Simulation summary

Ba₂PdAu₆Si (R3̄m, No. 166) was studied in r²SCAN, where its field gradient Vzz (Ba) equals 0.73 ×10²¹ V/m², its field gradient's asymmetry (Ba) equals 0.00, its quadrupole coupling size (Ba) equals 4.17 MHz, its highest NQR line (Ba) equals 2.09 MHz, its field gradient Vzz (Pd) equals -5.91 ×10²¹ V/m² and its field gradient's asymmetry (Pd) equals 0.00. Within r2SCAN+rVV10, CsRb2CdBr5 (I4/mcm) is found to have a field gradient Vzz (Cs) of -2.87 ×10²¹ V/m², a field gradient's asymmetry (Cs) of 0.00, a quadrupole coupling size (Cs) of 0.238 MHz, a highest NQR line (Cs) of 0.051 MHz, a field gradient Vzz (Rb) of -3.69 ×10²¹ V/m² and a field gradient's asymmetry (Rb) of 0.17. Within r2SCAN+U, Ce(OH)₂Cl (P2₁/m, No. 11) is found to have a field gradient Vzz (Cl) of 2.18 ×10²¹ V/m², a field gradient's asymmetry (Cl) of 0.90, a quadrupole coupling size (Cl) of 4.30 MHz and a highest NQR line (Cl) of 2.42 MHz. Within r²SCAN, FeRh₄Zn₂Ge (P4/mmm, No. 123) is found to have a field gradient Vzz (Fe) of 1.04 ×10²¹ V/m², a field gradient's asymmetry (Fe) of 0.00, a field gradient Vzz (Rh) of 1.45 ×10²¹ V/m², a field gradient's asymmetry (Rh) of 0.03, a field gradient Vzz (Ge) of 0.26 ×10²¹ V/m² and a field gradient's asymmetry (Ge) of 0.00. Within r²SCAN, CaSn4 (Cmcm) is found to have a field gradient Vzz (Ca) of 0.42 ×10²¹ V/m², a field gradient's asymmetry (Ca) of 0.90, a quadrupole coupling size (Ca) of 0.418 MHz and a highest NQR line (Ca) of 0.082 MHz. Al2GeTe4 (I-4) was studied in r2SCAN+rVV10, where its field gradient Vzz (Ge) equals 1.50 ×10²¹ V/m², its field gradient's asymmetry (Ge) equals 0.00, its quadrupole coupling size (Ge) equals 7.09 MHz, its highest NQR line (Ge) equals 1.18 MHz, its field gradient Vzz (Te) equals -21.2 ×10²¹ V/m² and its field gradient's asymmetry (Te) equals 0.38. Within r²SCAN, BaAg₂SiO₄ (I4̄2m, No. 121) is found to have a field gradient Vzz (Ag) of 13.7 ×10²¹ V/m², a field gradient's asymmetry (Ag) of 0.00, a field gradient Vzz (Ba) of -9.16 ×10²¹ V/m², a field gradient's asymmetry (Ba) of 0.00, a quadrupole coupling size (Ba) of 52.3 MHz and a highest NQR line (Ba) of 26.1 MHz. Ti₄Rh₇Ge₆ (Im3̄m, No. 229) was studied in r²SCAN, where its field gradient Vzz (Ti) equals 8.69 ×10²¹ V/m², its field gradient's asymmetry (Ti) equals 0.00, its quadrupole coupling size (Ti) equals 51.9 MHz, its highest NQR line (Ti) equals 11.1 MHz, its field gradient Vzz (Ge) equals 0.96 ×10²¹ V/m² and its field gradient's asymmetry (Ge) equals 0.00. Within r2SCAN+rVV10, La4SbSeS2 (P2/m) is found to have a field gradient Vzz (Sb) of 0.44 ×10²¹ V/m², a field gradient's asymmetry (Sb) of 0.50, a quadrupole coupling size (Sb) of 5.79 MHz, a highest NQR line (Sb) of 1.66 MHz, a field gradient Vzz (Se) of -1.98 ×10²¹ V/m² and a field gradient's asymmetry (Se) of 0.76. Within r²SCAN, Ba2EuSbO6 (Fm-3m) is found to have a field gradient Vzz (Ba) of -0.193 ×10²¹ V/m², a field gradient's asymmetry (Ba) of 0.00, a quadrupole coupling size (Ba) of 1.10 MHz, a highest NQR line (Ba) of 0.550 MHz, a field gradient Vzz (Sb) of -0.077 ×10²¹ V/m² and a field gradient's asymmetry (Sb) of 0.00. Sc4RuCu2Al (R-3m) was studied in r²SCAN, where its field gradient Vzz (Ru) equals 2.34 ×10²¹ V/m², its field gradient's asymmetry (Ru) equals 0.00, its quadrupole coupling size (Ru) equals 26.1 MHz, its highest NQR line (Ru) equals 7.82 MHz, its field gradient Vzz (Cu) equals -0.60 ×10²¹ V/m² and its field gradient's asymmetry (Cu) equals 0.00. Tl₂NpBr₂Cl₄ (C2/m, No. 12) was studied in r2SCAN+U, where its field gradient Vzz (Cl) equals 2.75 ×10²¹ V/m², its field gradient's asymmetry (Cl) equals 0.33, its quadrupole coupling size (Cl) equals 5.44 MHz and its highest NQR line (Cl) equals 2.77 MHz. Within r²SCAN, BaPd₂Au (R3̄m, No. 166) is found to have a field gradient Vzz (Ba) of -11.0 ×10²¹ V/m², a field gradient's asymmetry (Ba) of 0.00, a quadrupole coupling size (Ba) of 62.7 MHz, a highest NQR line (Ba) of 31.3 MHz, a field gradient Vzz (Pd) of 13.0 ×10²¹ V/m² and a field gradient's asymmetry (Pd) of 0.00. Tc8N (P-3m1) was studied in r²SCAN, where its field gradient Vzz (N) equals -0.60 ×10²¹ V/m², its field gradient's asymmetry (N) equals 0.00, its quadrupole coupling size (N) equals 0.298 MHz and its highest NQR line (N) equals 0.224 MHz. V2GeN (P63/mmc) was studied in r²SCAN, where its field gradient Vzz (V) equals -1.33 ×10²¹ V/m², its field gradient's asymmetry (V) equals 0.00, its quadrupole coupling size (V) equals 1.67 MHz, its highest NQR line (V) equals 0.358 MHz, its field gradient Vzz (Ge) equals -19.4 ×10²¹ V/m² and its field gradient's asymmetry (Ge) equals 0.00. Within r²SCAN, Ni₅Pd₂Pt₂ (C2/m, No. 12) is found to have a field gradient Vzz (Pd) of 0.63 ×10²¹ V/m², a quadrupole coupling size (Pd) of 10.0 MHz and a highest NQR line (Pd) of 2.78 MHz. Within r2SCAN+rVV10, Ca₂SnAs₂ (P4/mbm, No. 127) is found to have a field gradient Vzz (As) of 21.9 ×10²¹ V/m², a field gradient's asymmetry (As) of 0.20, a quadrupole coupling size (As) of 165 MHz and a highest NQR line (As) of 82.9 MHz. Within r²SCAN, Sr₂La₂MgRu₃O₁₂ (P1, No. 1) is found to have a field gradient Vzz (Mg) of 0.08 ×10²¹ V/m², a field gradient's asymmetry (Mg) of 0.11, a quadrupole coupling size (Mg) of 0.366 MHz and a highest NQR line (Mg) of 0.109 MHz. Within r2SCAN+rVV10, CaLa₂I₆ (C2/m, No. 12) is found to have a field gradient Vzz (Ca) of -0.38 ×10²¹ V/m², a field gradient's asymmetry (Ca) of 0.87, a quadrupole coupling size (Ca) of 0.373 MHz, a highest NQR line (Ca) of 0.073 MHz, a field gradient Vzz (La) of -2.24 ×10²¹ V/m² and a field gradient's asymmetry (La) of 0.93. Sn₂SiS₄ (P2₁/c, No. 14) was studied in r2SCAN+rVV10, where its field gradient Vzz (Si) equals -1.51 ×10²¹ V/m² and its field gradient's asymmetry (Si) equals 0.23. Yb₂O₃ (ytterbia) (Ia3̄, No. 206) was studied in r²SCAN, where its field gradient Vzz (O) equals 0.76 ×10²¹ V/m², its field gradient's asymmetry (O) equals 0.87, its quadrupole coupling size (O) equals 0.470 MHz and its highest NQR line (O) equals 0.127 MHz. Within r²SCAN, Ca₄Ni₃In₁₆ (P4/mmm, No. 123) is found to have a field gradient Vzz (Ca) of -0.82 ×10²¹ V/m², a field gradient's asymmetry (Ca) of 0.38, a quadrupole coupling size (Ca) of 0.809 MHz and a highest NQR line (Ca) of 0.171 MHz. Within r²SCAN, Sr₂Au₃Zn₅ (Ibam, No. 72) is found to have a field gradient Vzz (Sr) of 2.22 ×10²¹ V/m², a field gradient's asymmetry (Sr) of 0.46, a quadrupole coupling size (Sr) of 16.4 MHz and a highest NQR line (Sr) of 2.68 MHz. BaCaCo₂F₈ (P1̄, No. 2) was studied in r2SCAN+U, where its field gradient Vzz (Ba) equals 7.60 ×10²¹ V/m², its field gradient's asymmetry (Ba) equals 0.85, its quadrupole coupling size (Ba) equals 43.4 MHz, its highest NQR line (Ba) equals 24.1 MHz, its field gradient Vzz (Ca) equals 2.10 ×10²¹ V/m² and its field gradient's asymmetry (Ca) equals 0.85. LiCa₂Zn₂P₃ (P6₃/mmc, No. 194) was studied in r²SCAN, where its field gradient Vzz (Li) equals 0.37 ×10²¹ V/m², its field gradient's asymmetry (Li) equals 0.00, its quadrupole coupling size (Li) equals 0.362 MHz, its highest NQR line (Li) equals 0.181 MHz, its field gradient Vzz (Ca) equals -0.41 ×10²¹ V/m² and its field gradient's asymmetry (Ca) equals 0.00. Within r²SCAN, K₂BiF₈ (C2/m, No. 12) is found to have a field gradient Vzz (K) of -2.18 ×10²¹ V/m², a field gradient's asymmetry (K) of 0.55, a quadrupole coupling size (K) of 3.17 MHz, a highest NQR line (K) of 1.67 MHz, a field gradient Vzz (Bi) of -8.60 ×10²¹ V/m² and a field gradient's asymmetry (Bi) of 0.95. Ti₂Pd₂Zn (P4/mbm, No. 127) was studied in r²SCAN, where its field gradient Vzz (Ti) equals -3.37 ×10²¹ V/m², its field gradient's asymmetry (Ti) equals 0.46, its quadrupole coupling size (Ti) equals 20.1 MHz, its highest NQR line (Ti) equals 4.22 MHz, its field gradient Vzz (Pd) equals 7.24 ×10²¹ V/m² and its field gradient's asymmetry (Pd) equals 0.02. Within r2SCAN+rVV10, BaMo₆Te₈ (R3̄, No. 148) is found to have a field gradient Vzz (Ba) of -6.35 ×10²¹ V/m², a field gradient's asymmetry (Ba) of 0.00, a quadrupole coupling size (Ba) of 36.2 MHz, a highest NQR line (Ba) of 18.1 MHz, a field gradient Vzz (Mo) of -3.43 ×10²¹ V/m² and a field gradient's asymmetry (Mo) of 0.65. NaCuZrTeSe2 (Cmcm) was studied in r²SCAN, where its field gradient Vzz (Na) equals -0.22 ×10²¹ V/m², its field gradient's asymmetry (Na) equals 0.94, its quadrupole coupling size (Na) equals 0.564 MHz, its highest NQR line (Na) equals 0.321 MHz, its field gradient Vzz (Cu) equals 0.77 ×10²¹ V/m² and its field gradient's asymmetry (Cu) equals 0.97. Within r²SCAN, TmMoO₄F (P2₁/c, No. 14) is found to have a field gradient Vzz (Mo) of 5.80 ×10²¹ V/m², a field gradient's asymmetry (Mo) of 0.76, a quadrupole coupling size (Mo) of 3.09 MHz, a highest NQR line (Mo) of 0.849 MHz, a field gradient Vzz (F) of -2.96 ×10²¹ V/m² and a field gradient's asymmetry (F) of 0.70. Zr₄CBi₂N (P3̄m1, No. 164) was studied in r²SCAN, where its field gradient Vzz (C) equals 0.14 ×10²¹ V/m², its field gradient's asymmetry (C) equals 0.00, its field gradient Vzz (Bi) equals -44.2 ×10²¹ V/m², its field gradient's asymmetry (Bi) equals 0.00, its quadrupole coupling size (Bi) equals 451 MHz and its highest NQR line (Bi) equals 75.2 MHz. Na₃Cr₃TiSe₈ (R3̄m, No. 166) was studied in r²SCAN, where its field gradient Vzz (Na) equals -0.33 ×10²¹ V/m², its field gradient's asymmetry (Na) equals 0.66, its quadrupole coupling size (Na) equals 0.836 MHz, its highest NQR line (Na) equals 0.447 MHz, its field gradient Vzz (Cr) equals -0.83 ×10²¹ V/m² and its field gradient's asymmetry (Cr) equals 0.26.